r2SCAN meta-GGA predicts that amorphous Hf₀.₆₅Al₀.₃Sr₀.₀₅O₁.₈ (remark: a learned potential made the glass) has a zero-frequency dielectric constant of 15.276.
r2SCAN meta-GGA gives the (101) facet of CaSi₃ (I4/mmm) (top layer Ca, then 2 Si) a work function of 3.23 eV.
r2SCAN meta-GGA predicts that UAgS₃ (C2/m) has a theoretical Kane energy parameter of the lowest vertical band-to-band transition of 0.01 eV.
r2SCAN+rVV10 gives BaNaAs₂ (Pnma) a zz component of the Na electric-field-gradient tensor in its principal axis system of 1.07 ×10²¹ V/m², a Na-site field-gradient asymmetry parameter of 0.93, a magnitude of C_Q(Na) of 2.68 MHz, a highest ν_NQR(Na) of 1.52 MHz, a zz component of the Ba electric-field-gradient tensor in its principal axis system of 6.50 ×10²¹ V/m² and a Ba-site field-gradient asymmetry parameter of 0.78.
HISS predicts that Zr₄Sn₃HfP₂ (Fmmm) has a lowest optical phonon frequency at Γ (imaginary shown as negative) of -168.2 cm^-1.
PET-OMat-S (machine-learned potential) gives KRhF6 (R-3) (at 10 GPa) (remark: without LO-TO splitting) a maximum zone-center phonon frequency (no LO-TO splitting) of 641 cm^-1.
r2SCAN meta-GGA predicts that ZrHfCa₂N₄ (P2/m) has a distance to the convex hull of 1 meV per atom, a cohesive energy (E_coh) of 6.21 eV per atom, a theoretical density of 6.42 g/cc and a spin-orbit-corrected formation energy per atom of -1.791 eV per atom.
DFT (PBEsol) predicts that AuSnP (C2) has a formation energy from the elements of -0.12 eV per atom.
r2SCAN+U gives NiCu₂AgCl₆ (P1̄) a density of states at the Fermi energy of 0.52 per eV per atom.
r2SCAN meta-GGA predicts that Ga₃Li₄Si₃O₁₂Cl (P4̄3n) has an elastic stiffness C11 of 87.5 GPa, an elastic stiffness C12 of 44.1 GPa and an elastic stiffness C44 of 40.3 GPa.
HSE06 hybrid DFT predicts that F on O's site in wurtzite ZnO (P63mc) (remark: further charges may be stable) has a (+/0) thermodynamic transition level below the conduction band edge of 0.03 eV.
r2SCAN with HSE06 band edges gives ScSi on ZnS(001) (remark: this method failed a lab check: a barrier's change between two contacts on one III–V crystal; this method failed a lab check: a barrier's change between two nitrides or other such compounds on Si or Ge) an n-type barrier height of 1.09 eV and a p-type barrier height of 2.27 eV.
r2SCAN meta-GGA gives lanthanum tristannide on AlGaAs₂(110) an interfacial energy of 0.28 J m-2.
r2SCAN+U gives IrMnSrO₆ (P312) (at 300 K) a phonon thermal conductivity along the a axis of 8.6 W/m-K, a lattice thermal conductivity along [010] of 8.6 W/m-K and a c-axis lattice thermal conductivity of 4.1 W/m-K.
r2SCAN meta-GGA gives Ag₂P₂O₇ (C2/c) (at 300 K) a lattice heat conductivity of 2.7 W/m-K, an isotopically pure κ_ph of 2.7 W/m-K, a κ_lat (grain size 100 nm) of 2.1 W/m-K, a lattice thermal diffusivity of 1.3 mm²/s, a C_V of 2.10 MJ/(m³ K) and a heat-capacity-weighted relative anharmonic linewidth (% of phonon frequency) of 2.7.
r2SCAN meta-GGA gives Ni₄Hf₃Sb₂As₂ (I4̄2m) (at 300 K) a 3rd-order/2nd-order force ratio in percent for thermal displacements with classical statistics of 14, a Γ_4ph as a percentage of Γ_total for heat-carrying phonons of 2 and a percentage of κ_lat carried by phonon coherences of 2.
r2SCAN with HSE06 band edges gives Mg on Cu's site in Cu3PSe3S (Cm) (site 2a at 0 0 0, in the growth that favours it most) (remark: further charges may be stable) a formation energy for E_F in the middle of the band gap of 1.02 eV.
r2SCAN meta-GGA gives Pd2AuBi (Fm-3m) a free-carrier plasma frequency of 6.16 eV, an rms Fermi velocity ⟨v_F²⟩^(1/2) of 8.92 ×10⁵ m/s and a ρ_0λ product of 11.7 ×10⁻¹⁶ Ω m².
r2SCAN meta-GGA gives the 193Ir Mössbauer spectrum of Al₂Ir₃Sr (P6/mmm) a chemical isomer shift of Ir relative to iridium metal of 0.31 mm/s.
r2SCAN meta-GGA gives Al₄CuNi₁₅ (P4/mmm) a magnetic moment per atom of 0.28 μB per atom.
r2SCAN + spin-orbit coupling predicts that AgCo₂Hf₂ (P4/mbm) has an anisotropy constant K of 1.14 MJ/m³ and a magnetocrystalline energy of 0.29 meV per magnetic atom.
r2SCAN+rVV10 with HSE06 band edges predicts that In2Se3-tet on PtSe2 (remark: this method failed a lab check: barrier for holes) has a valence band offset ΔE_v (positive if lower in the top layer) of -0.338 eV.
HSE06 hybrid DFT predicts that C₁₂H₁₇FN₂O₃ (P1̄) has a theoretical VBM–CBM gap of 4.06 eV.
r2SCAN meta-GGA predicts that SnPtTb (Pnma) has a phonon energy at which the cumulative resistivity at 77 K reaches 50% of its total of 8.9 meV.